Calculated properties

## cubic ThN(111)/rhombohedral Al$_{4}$C$_{3}$(0001) junction
r2SCAN+rVV10 results
smallest cross-interface atomic separation: 2.74 Å
interfacial dipole shift: 0.80 eV

## cubic ZnGa$_{2}$O$_{4}$(100)/tetragonal CdSnAs$_{2}$(100) junction
r2SCAN+rVV10 results
smallest cross-interface atomic separation: 2.17 Å

## cubic Ca(100)/orthorhombic Ba$_{3}$GeO(010) junction
r2SCAN+rVV10 results
smallest cross-interface atomic separation: 2.25 Å
interfacial dipole shift: 1.41 eV

## SiO$_{2}$(100) (P4$_{1}$2$_{1}$2)/tetragonal CuInS$_{2}$(101) junction
r2SCAN+rVV10 results
smallest cross-interface atomic separation: 2.09 Å

## tetragonal HfO$_{2}$(001)/tetragonal GeO$_{2}$(100) junction, lattice match 2
r2SCAN+rVV10 results
smallest cross-interface atomic separation: 1.77 Å

## monoclinic Pt$_{6}$Si$_{5}$(001)/tetragonal Zr$_{3}$GeO$_{8}$(101) junction
r2SCAN+rVV10 results
smallest cross-interface atomic separation: 1.66 Å
interfacial dipole shift: 1.88 eV

## cubic Ir(110)/cubic Na$_{2}$S(110) junction, lattice match 2
r2SCAN+rVV10 results
smallest cross-interface atomic separation: 2.42 Å
interfacial dipole shift: 2.88 eV

## P4132 Nb3Al2C(100) on Pca21 HfO2(100)
r2SCAN+rVV10 results
smallest cross-interface atomic separation: 1.76 Å
interfacial dipole shift: -0.59 eV

## orthorhombic CuSe$_{2}$(010)/cubic BaTe(100) junction
r2SCAN+rVV10 results
smallest cross-interface atomic separation: 3.27 Å
interfacial dipole shift: 0.787 eV

## monoclinic TiO(20$\bar{1}$)/orthorhombic BaTiO$_{3}$(100) junction
r2SCAN+rVV10 results
smallest cross-interface atomic separation: 1.97 Å
interfacial dipole shift: -1.39 eV

## cubic NbC(100)/cubic GaN(100) junction
r2SCAN+rVV10 results
smallest cross-interface atomic separation: 1.82 Å
interfacial dipole shift: -4.26 eV

## hexagonal Nb$_{4}$AlC$_{3}$(0001)/rhombohedral Bi$_{2}$Te$_{3}$(0001) junction
r2SCAN+rVV10 results
smallest cross-interface atomic separation: 2.78 Å

## hexagonal Ti(0001)/cubic Ca$_{3}$BiN(110) junction
r2SCAN+rVV10 results
smallest cross-interface atomic separation: 1.86 Å
interfacial dipole shift: 3.18 eV

## cubic LiTl(110)/trigonal Hf$_{2}$N$_{2}$S(01$\bar{1}$1) junction
r2SCAN+rVV10 results
smallest cross-interface atomic separation: 2.00 Å
interfacial dipole shift: -0.60 eV

## cubic Pt(100)/tetragonal HgCdTe$_{2}$(001) [zincblende (100)] junction
r2SCAN+rVV10 results
smallest cross-interface atomic separation: 2.57 Å
interfacial dipole shift: 1.12 eV

## cubic SrMg(110)/tetragonal ZnGeAs$_{2}$(101) junction
r2SCAN+rVV10 results
smallest cross-interface atomic separation: 2.72 Å
interfacial dipole shift: -1.37 eV

## cubic Bi$_{4}$Si$_{3}$O$_{12}$(110)/rhombohedral IrF$_{3}$(10$\bar{1}$4) junction
r2SCAN+rVV10 results
smallest cross-interface atomic separation: 1.98 Å
interfacial dipole shift: -2.22 eV

## Pm-3m SrHg(110) on R-3m MgAl2Se4(0001)
r2SCAN+rVV10 results
smallest cross-interface atomic separation: 3.20 Å
interfacial dipole shift: -0.231 eV

## monoclinic CuAl(11$\bar{2}$)/cubic BN(110) junction
r2SCAN+rVV10 results
smallest cross-interface atomic separation: 2.00 Å
interfacial dipole shift: -0.53 eV

## orthorhombic Ti$_{3}$B$_{4}$(001)/tetragonal NbAs(001) junction
r2SCAN+rVV10 results
smallest cross-interface atomic separation: 2.45 Å

## Cmcm CaAg(001) on P4/nmm PrOI(001)
r2SCAN+rVV10 results
smallest cross-interface atomic separation: 3.35 Å
interfacial dipole shift: 0.18 eV

## cubic TiN(100)/hexagonal CdSe(10$\bar{1}$0) junction
r2SCAN+rVV10 results
smallest cross-interface atomic separation: 2.39 Å
interfacial dipole shift: -1.73 eV

## orthorhombic NiGe(101)/orthorhombic BaAu$_{2}$P$_{4}$(001) junction
r2SCAN+rVV10 results
smallest cross-interface atomic separation: 2.16 Å

## Ccce AuSn4(001) on P63/mmc BN(0001)
r2SCAN+rVV10 results
smallest cross-interface atomic separation: 3.57 Å
interfacial dipole shift: 0.387 eV

## hexagonal Be(10$\bar{1}$0)/monoclinic Rb$_{2}$PaF$_{7}$(001) junction
r2SCAN+rVV10 results
smallest cross-interface atomic separation: 1.56 Å
interfacial dipole shift: 0.76 eV

## orthorhombic FeSe$_{2}$(010)/cubic InSb(100) junction
r2SCAN+rVV10 results
smallest cross-interface atomic separation: 2.50 Å

## hexagonal NbN(10$\bar{1}$0)/cubic CuI(110) junction
r2SCAN+rVV10 results
smallest cross-interface atomic separation: 1.93 Å
interfacial dipole shift: 0.617 eV

## I4/mcm Zr2Ni(101) on Fm-3m PbS(100)
r2SCAN+rVV10 results
smallest cross-interface atomic separation: 2.26 Å
interfacial dipole shift: -0.55 eV

## cubic Au(100)/cubic KF(100) junction
r2SCAN+rVV10 results
smallest cross-interface atomic separation: 2.68 Å
interfacial dipole shift: 1.24 eV

## Fm-3m Rh(100) on I-42d CdSnP2(100)
r2SCAN+rVV10 results
smallest cross-interface atomic separation: 2.24 Å
interfacial dipole shift: 0.46 eV

## Fm-3m Pd(110) on P42/mnm SnO2(110)
r2SCAN+rVV10 results
smallest cross-interface atomic separation: 2.08 Å
interfacial dipole shift: -1.43 eV

## Pmmn RuB2(110) on F-43m SiGe(110)
r2SCAN+rVV10 results
smallest cross-interface atomic separation: 2.24 Å
interfacial dipole shift: 0.76 eV